Task: estimate the r2SCAN with HSE06 band edges result for a Pr atom occupying a Ca lattice site (Pr_Ca) in Ca2TiSnSi2O10 (P-1) (remark: further charges may be stable).
Answer: N_unpaired (excluding 4f, q = +1) 0.00 and N_unpaired (excluding 4f, q = 0) 1